Calculated properties

DFT-r2SCAN predicts that Sr2Zn5Al (Cmcm) has a spectral width of the indefinite-permittivity range of 0.00 eV and a ⟨ε2^inter⟩ (800–2500 nm) of 47. DFT-r2SCAN predicts that Ti5CO2N2 (R-3m, no. 166) has a spectral width of the indefinite-permittivity range of 0.00 eV and a ⟨ε2^inter⟩ (800–2500 nm) of 28. DFT-r2SCAN predicts that Sc2Ni6P5 (I4/mmm, no. 139) has a spectral width of the indefinite-permittivity range of 0.00 eV and a ⟨ε2^inter⟩ (800–2500 nm) of 29. DFT-r2SCAN predicts that Sr3PdIn3Ge2 (P-62m) has a spectral width of the indefinite-permittivity range of 0.00 eV and a ⟨ε2^inter⟩ (800–2500 nm) of 23. DFT-r2SCAN gives Mg8Pt2Ge (C2/m, no. 12) a spectral width of the indefinite-permittivity range of 0.00 eV and a ⟨ε2^inter⟩ (800–2500 nm) of 42. DFT-r2SCAN gives BaTiIr (P4/nmm, no. 129) a spectral width of the indefinite-permittivity range of 0.00 eV and a ⟨ε2^inter⟩ (800–2500 nm) of 21. DFT-r2SCAN predicts that Cu6Zn6In (Immm, no. 71) has a spectral width of the indefinite-permittivity range of 0.00 eV and a ⟨ε2^inter⟩ (800–2500 nm) of 69. DFT-r2SCAN gives Sc2IrPd3Sn4 (P-4m2, no. 115) a spectral width of the indefinite-permittivity range of 0.00 eV and a ⟨ε2^inter⟩ (800–2500 nm) of 35. r2SCAN+rVV10 predicts that In3Bi2 (C2/c) has a spectral width of the indefinite-permittivity range of 0.00 eV and a ⟨ε2^inter⟩ (800–2500 nm) of 55. DFT-r2SCAN predicts that YScPd4Al2 (P-6m2, no. 187) has a spectral width of the indefinite-permittivity range of 0.00 eV and a ⟨ε2^inter⟩ (800–2500 nm) of 28. DFT-r2SCAN predicts that CaIrZnIn (C2/m, no. 12) has a spectral width of the indefinite-permittivity range of 0.00 eV and a ⟨ε2^inter⟩ (800–2500 nm) of 33. DFT-r2SCAN gives FeRh3Zn2 (P4/mmm, no. 123) a spectral width of the indefinite-permittivity range of 0.00 eV and a ⟨ε2^inter⟩ (800–2500 nm) of 33. DFT-r2SCAN predicts that LaAg2Al (Pnma, no. 62) has a spectral width of the indefinite-permittivity range of 0.00 eV and a ⟨ε2^inter⟩ (800–2500 nm) of 42. DFT-r2SCAN predicts that Mg2PdZn3 (R-3m, no. 166) has a spectral width of the indefinite-permittivity range of 0.00 eV and a ⟨ε2^inter⟩ (800–2500 nm) of 36. DFT-r2SCAN predicts that Ba3Al11 (Immm) has a spectral width of the indefinite-permittivity range of 0.00 eV and a ⟨ε2^inter⟩ (800–2500 nm) of 43. DFT-r2SCAN predicts that La3Pd2Al4 (C2/m, no. 12) has a spectral width of the indefinite-permittivity range of 0.00 eV and a ⟨ε2^inter⟩ (800–2500 nm) of 39.